GeAsSe(001) on ScAlN2(010) [wurtzite (10-10)]
functional: r2SCAN+rVV10 with HSE06 band edges
VBM of GeAsSe relative to ScAlN2: 0.39 eV
CBM of GeAsSe relative to ScAlN2: -1.54 eV